Simulation summary

At the r²SCAN level, Ti₃CdC₂ MAX phase shows a total spin moment of 0.00 μB per formula unit.